First-principles data

CsRhF6 in R-3 / HISS / cell volume V (hexagonal axes, 24 atoms): 455.6 Å³
Mo2VS4Se2 in P3m1 / rev-vdW-DF2 / conventional cell volume: 171.4 Å³ / number of atoms in the cell: 9